Measurements on Pt3O4 (cubic) find a density of 12.3 g/cm³. r2SCAN gives cubic platinum(II,IV) oxide (Pt3O4) (space group Pm-3n) a shear modulus of 62.5 GPa, a Young's modulus of 173 GPa, a Poisson's coefficient ν of 0.38, a density of 12.3 g cm⁻³, a bulk modulus of elasticity of 240 GPa and an AU of 0.21.

r2SCAN predicts that monoclinic Na5NbO5 (space group C2/c) has a shear modulus of 31.4 GPa, a Young's modulus of 80.5 GPa, a Poisson's coefficient ν of 0.28, a density of 3.13 g cm⁻³, a bulk modulus of elasticity of 60.2 GPa and an AU of 1.1.

r²SCAN+rVV10 predicts that orthorhombic Mg2(CH2O2N)(BO3) (space group Ama2) has a shear modulus of 12 GPa and a Young's modulus of 34 GPa.

r2SCAN predicts that trigonal CdTaNbO6 (space group P3) has a shear modulus of 52 GPa and a Young's modulus of 138 GPa.

r2SCAN gives marcasite lithium superoxide a shear modulus of 38.3 GPa, a Young's modulus of 93.0 GPa, a Poisson's coefficient ν of 0.21, a density of 2.41 g cm⁻³, a bulk modulus of elasticity of 49.7 GPa and an AU of 1.0.

r2SCAN gives SrCu9Ge4 (space group I4/mcm) a shear modulus of 60 GPa and a Young's modulus of 153 GPa.

r2SCAN predicts that MgCu4Ga (space group F-43m) has a shear modulus of 34.9 GPa, a Young's modulus of 95.3 GPa, a Poisson's coefficient ν of 0.37, a density of 7.19 g cm⁻³, a bulk modulus of elasticity of 118 GPa and an AU of 0.48.

r2SCAN gives cubic CaMgAgIn (space group F-43m) a shear modulus of 16.5 GPa, a Young's modulus of 44.3 GPa, a Poisson's coefficient ν of 0.35, a density of 5.16 g cm⁻³, a bulk modulus of elasticity of 47.8 GPa and an AU of 1.5.

r2SCAN predicts that monoclinic La3MgC4 (space group C2/m) has a shear modulus of 42.5 GPa, a Young's modulus of 107 GPa, a Poisson's coefficient ν of 0.26, a density of 5.68 g cm⁻³ and a bulk modulus of elasticity of 72.3 GPa.

In the lab, Ca3V2Si3O12 (goldmanite, Ia-3d) shows a density of 3.765 g/cm³ (X-ray). r²SCAN+U gives Ca3V2Si3O12 (space group P-1) a shear modulus of 78.8 GPa, a Young's modulus of 202 GPa, a Poisson's coefficient ν of 0.28, a density of 3.76 g cm⁻³, a bulk modulus of elasticity of 156 GPa and an AU of 0.06.

Experiment gives Ag4MnSb2S6 (P21/c) a density of 5.51 g/cm³ (samsonite, single crystal, microbalance). r2SCAN gives Ag4MnSb2S6 (space group P21/c) a shear modulus of 19.5 GPa, a Young's modulus of 51.0 GPa, a Poisson's coefficient ν of 0.31, a density of 5.42 g cm⁻³, a bulk modulus of elasticity of 42.4 GPa and an AU of 0.38.

r2SCAN predicts that orthorhombic Ba4PdPt3 (space group Pmm2) has a shear modulus of 17.1 GPa, a Young's modulus of 45.3 GPa, a Poisson's coefficient ν of 0.32, a density of 8.65 g cm⁻³, a bulk modulus of elasticity of 43.1 GPa and an AU of 0.17.

r2SCAN gives orthorhombic NbVB2 (space group Amm2) a shear modulus of 216 GPa, a Young's modulus of 514 GPa, a Poisson's coefficient ν of 0.19, a density of 6.69 g cm⁻³, a bulk modulus of elasticity of 275 GPa and an AU of 0.08.

r2SCAN predicts that hexagonal Zr6NiSn2 (space group P-62m) has a shear modulus of 57.9 GPa, a Young's modulus of 149 GPa, a Poisson's coefficient ν of 0.29, a density of 7.23 g cm⁻³, a bulk modulus of elasticity of 116 GPa and an AU of 0.67.

r²SCAN+U predicts that trigonal Ba2Zn2Ga2Cr7Sn2O22 (space group P-3m1) has a shear modulus of 74.3 GPa, a Young's modulus of 191 GPa, a Poisson's coefficient ν of 0.29, a density of 5.84 g cm⁻³, a bulk modulus of elasticity of 146 GPa and an AU of 0.44.

r²SCAN+rVV10 gives C2H5IN6PbS (space group P21/c) a shear modulus of 8.2 GPa, a Young's modulus of 22.0 GPa, a Poisson's coefficient ν of 0.33, a density of 3.67 g cm⁻³, a bulk modulus of elasticity of 21.6 GPa and an AU of 1.9.

r2SCAN predicts that KSrPaZrO6 (space group P21) has a shear modulus of 67 GPa and a Young's modulus of 171 GPa.

r2SCAN predicts that tetragonal Mo8Si15As (space group P4mm) has a shear modulus of 185 GPa and a Young's modulus of 431 GPa.

r2SCAN predicts that tetragonal La2Pd4Al3Sn (space group P-4m2) has a shear modulus of 23.1 GPa, a Young's modulus of 64.7 GPa, a Poisson's coefficient ν of 0.40, a density of 7.34 g cm⁻³, a bulk modulus of elasticity of 104 GPa and an AU of 1.1.

r2SCAN predicts that Y2AuS (space group Cmcm) has a shear modulus of 39.1 GPa, a Young's modulus of 103 GPa, a Poisson's coefficient ν of 0.32, a density of 7.41 g cm⁻³, a bulk modulus of elasticity of 92.8 GPa and an AU of 1.3.

r²SCAN+rVV10 gives orthorhombic Cs2AgVSe4 (space group Ibam) a shear modulus of 10 GPa and a Young's modulus of 25 GPa.

r²SCAN+rVV10 gives BaCuCmTe3 (space group Cmcm) a shear modulus of 18.8 GPa, a Young's modulus of 48.9 GPa, a Poisson's coefficient ν of 0.30, a density of 7.28 g cm⁻³, a bulk modulus of elasticity of 40.0 GPa and an AU of 2.5.

r2SCAN predicts that hexagonal Sc3RhPd2Ga3 (space group P-62m) has a shear modulus of 43.4 GPa, a Young's modulus of 117 GPa, a Poisson's coefficient ν of 0.34, a density of 7.20 g cm⁻³, a bulk modulus of elasticity of 118 GPa and an AU of 0.45.

r2SCAN gives orthorhombic Mn3CuAl4 (space group Pmmm) a shear modulus of 74.4 GPa, a Young's modulus of 179 GPa, a Poisson's coefficient ν of 0.20, a density of 5.17 g cm⁻³, a bulk modulus of elasticity of 98.1 GPa and an AU of 1.5.